Within PBEsol, Al1 Bi1 O4 in P-421m, No. 113 is found to have a unit cell volume of 137.1 Å³ and a number of atoms in the cell of 12.
Within MACE-MPA-0 (machine-learned potential), Cu1 Hg1 In1 S1 Te2 in P1, No. 1 is found to have a unit cell volume of 359.1 Å³ and a number of atoms in the cell of 12.